GGA-PBEsol gives tetragonal AlCu2Nb [P4mm, #99] a unit cell volume of 54.88 Å³, a number of atoms in the cell of 4 and a volume per atom of 13.72 Å³.
HSE predicts that tetragonal Al5Co2Ti [I4/mmm, #139] has a unit cell volume of 215.3 Å³, a number of atoms in the cell of 16 and a volume per atom of 13.46 Å³.
r²SCAN predicts that hexagonal TaYB4 [P6/mmm, #191] has a volume of the conventional unit cell of 61.97 Å³ and a number of formula units Z of 1.
SevenNet-l3i5 (machine-learned potential) gives rhombohedral Zn2Mg5O7 [R-3m, #166] a conventional cell volume (hexagonal axes) of 411.7 Å³, a number of atoms in the cell of 42 and a volume per atom of 9.801 Å³.
vdW-DF3-opt2 predicts that monoclinic diboron trisulfide [Cm, #8] has a unit cell volume of 175.1 Å³ and a number of formula units Z of 2.
PET-MAD-S 1.6 (machine-learned potential) gives tetragonal GeSi5 [I-4m2, #119] a volume of the unit cell of 246.8 Å³ and a number of atoms in the cell of 12.
r²SCAN predicts that triclinic ReCdCO6 [P-1, #2] has a unit cell volume (Z = 2) of 272.5 Å³.
DFT-LDA gives PdPbS4 [P2/m] a unit cell volume (6 atoms) of 111.3 Å³.
rVV10 gives monoclinic CuTeSeCl [P2_1/c, #14] a unit-cell volume (16 atoms) of 416.4 Å³.
r²SCAN predicts that monoclinic AlGaLa2O6 [P2_1/c, #14] has a conventional cell volume of 227.0 Å³ and a number of formula units Z of 2.
PET-MAD-S 1.6 (machine-learned potential) predicts that monoclinic Al2Sc4InYN8 [Cm, #8] has a unit cell volume of 445.4 Å³, a number of formula units Z of 2 and a volume per atom of 13.92 Å³.
optB88-vdW predicts that Y4Po3Te [Pm-3m] has a unit cell volume (8 atoms) of 248.9 Å³ and a volume per atom of 31.11 Å³.
GGA-PBE gives cesium silver bismuth chloride double perovskite a unit cell volume (Z = 4) of 1312 Å³.
HSE gives orthorhombic Au2CuTa4 [Cmmm, #65] a conventional cell volume of 235.6 Å³ and a number of formula units Z of 2.
r²SCAN+rVV10 predicts that BaTeO3 [P21/m] has a unit cell volume of 183.2 Å³ and a number of atoms in the cell of 10.
GGA-PBE predicts that orthorhombic Pd3Pt3Si2 [Pmmm, #47] has a unit cell volume (Z = 1) of 117.4 Å³.
GGA-PBEsol gives monoclinic In8Mg4SbAs3 [Cm, #8] a unit cell volume (32 atoms) of 791.5 Å³.
revPBE+D3(BJ) predicts that AgSe3 [Im-3m] has a unit-cell volume of 162.4 Å³ and a number of atoms in the cell of 8.
r²SCAN gives hexagonal Co3Ti3Ge2Si [P-6, #174] a conventional cell volume of 119.0 Å³, a number of atoms in the cell of 9 and a volume per atom of 13.22 Å³.
GGA-PBE predicts that Ni2ZrTe2 [P-3m1] has a unit cell volume of 118.2 Å³, a number of atoms in the cell of 5 and a volume per atom of 23.64 Å³.
r²SCAN+rVV10 predicts that Y7In3N2 [Cmmm] has a cell volume of 550.8 Å³ and a number of formula units Z of 2.
r²SCAN predicts that Ni9Pd4SiTe25 [P3] has a unit cell volume of 929.8 Å³ and a number of atoms in the cell of 39.
rVV10 gives triclinic C4H12I4N2 [P-1, #2] a unit cell volume (Z = 1) of 316.0 Å³.
r²SCAN gives orthorhombic CoTlLiS2 [Imma, #74] a cell volume V (40 atoms) of 815.2 Å³ and a volume per atom of 20.38 Å³.
DFT-LDA predicts that orthorhombic SnTiSrBaO6 [Pmm2, #25] has a cell volume (Z = 1) of 126.2 Å³.
B1WC predicts that tetragonal SiGe [P4_122, #91] has a volume of the conventional unit cell of 168.0 Å³ and a number of atoms in the cell of 8.
r²SCAN gives MgMn3CoNi3 [P4mm] a unit cell volume (8 atoms) of 100.0 Å³.
r²SCAN gives orthorhombic Sn2AuRh [Pmma, #51] a cell volume V of 166.7 Å³ and a number of atoms in the cell of 8.
r²SCAN+U predicts that KFeF4 [Cmcm] has a unit cell volume (Z = 4) of 366.5 Å³ and a volume per atom of 15.27 Å³.
r²SCAN predicts that trigonal cesium nitrite [P3_121, #152] has a volume of the conventional unit cell of 240.7 Å³ and a number of atoms in the cell of 12.
DFT-LDA gives orthorhombic Ag2Si [Immm, #71] a unit cell volume of 93.52 Å³, a number of formula units Z of 2 and a volume per atom of 15.59 Å³.
DFT-LDA gives orthorhombic Ni4TaZrSi4 [Cmmm, #65] a conventional cell volume of 254.8 Å³ and a number of formula units Z of 2.